Calculated properties

Task: estimate the r2SCAN result for NbBe (No. 63).
Answer: unit cell volume 106.4 Å³ and number of atoms in the cell 8

Task: estimate the HSE12s result for YAg (No. 63).
Answer: unit cell volume (Z = 4) 201.6 Å³

Task: estimate the r²SCAN-L result for PtIn (No. 221).
Answer: unit cell volume 36.21 Å³, number of formula units Z 1 and volume per atom 18.11 Å³

Q: What does r2SCAN give for Tl2U2O7 (No. 12)?
A: The unit cell volume is 400.4 Å³ and the number of formula units Z is 2.